Computed values

Within r²SCAN, P in place of Si at the interface of HfSi2(010) on Si(001) (1.69×10¹⁴ per cm²) (remark: the contact is strongly strained; an idealized interface; this method failed its lab check) is found to have an energy relative to the main interface site (in place of Si, in the interior of Si) of 0.71 eV, an energy relative to the main interface site (in place of Si, in the seventh atomic layer of Si) of 0.69 eV, an energy relative to the main interface site (in place of Si, in the third atomic layer of Si) of 0.48 eV, an energy relative to the main interface site (in place of Si, in the first atomic layer of Si) of 0.17 eV, an energy relative to the main interface site (in place of Si, in the second atomic layer of HfSi2) of 0.11 eV and an energy relative to the main interface site (in place of Si, in the third atomic layer of HfSi2) of 0.00 eV.

Within HSE, La in place of Si at the interface of SiO2 on Si(001), model with a dimer (1.69×10¹⁴ per cm²) (remark: energies inside the insulator are largely the cost of charging the slab; a lone dopant may differ; an idealized interface; this method failed its lab check) is found to have an energy relative to the main interface site (in place of Si, in the interior of Si) of 2.38 eV and an energy relative to the main interface site (in place of Si, in the first atomic layer of Si) of 0.00 eV.